Computed values

Task: estimate the r²SCAN result for Au₄GaAl in No. 14.
Answer: real part of the dielectric function at 633 nm -12 and imaginary part of the dielectric constant at a wavelength of 633 nm 20

Task: estimate the r²SCAN result for Ti₅Zn₂Ga in No. 139.
Answer: real part of the dielectric function at 633 nm -1.4 and imaginary part of the dielectric constant at a wavelength of 633 nm 22